First-principles data

When ZnPbSe2 (P4/mmm) is calculated with DFT (PBEsol), the 193 nm refractive index is 1.143 and the 193 nm extinction coefficient is 1.706.